DFT results

In2MgSe4 (#166) by HSE06+D3 -> cell volume V (hexagonal axes, 21 atoms) 547.3 Å³
Ga2CaAs2 (#166) by r2SCAN -> cell volume V (hexagonal axes, Z = 3) 345.9 Å³, volume per atom 23.06 Å³
CdK2GeSe4 (#82) by HSE06 -> cell volume V 501.9 Å³, number of atoms in the cell 16
SbNbP2Cl2 (#187) by PBE+D3(BJ) -> cell volume V (6 atoms) 142.1 Å³
PtRb2S5 (#11) by r²SCAN+rVV10 -> cell volume V (16 atoms) 419.7 Å³
PdAuSb (#216) by MS-B86bl -> cell volume V (Z = 4) 252.2 Å³, volume per atom 21.02 Å³
Si2CSn (#42) by HSE06 -> cell volume V 295.7 Å³, number of formula units Z 4
RbHfON (Pbca) by r2SCAN -> cell volume V (64 atoms) 1290 Å³
VP4 (#15) by HSEsol -> cell volume V (Z = 4) 323.8 Å³
NaCaAg2Te4 (I4mm) by r²SCAN+rVV10 -> cell volume V 429.1 Å³, number of atoms in the cell 16
HfCu2I6 (#147) by r²SCAN+rVV10 -> cell volume V (9 atoms) 304.0 Å³
Sn4NiPd (#123) by BLYP -> cell volume V (6 atoms) 144.6 Å³
In2CoLa6 (#189) by r2SCAN -> cell volume V (9 atoms) 276.8 Å³
TmZnIn (P63/mmc) by r2SCAN -> cell volume V 135.2 Å³, number of formula units Z 2
rock-salt LiCl by r²SCAN+D3 -> cell volume V (8 atoms) 129.6 Å³
Ga5RuHf (#123) by r2SCAN -> cell volume V 116.8 Å³, number of atoms in the cell 7, volume per atom 16.69 Å³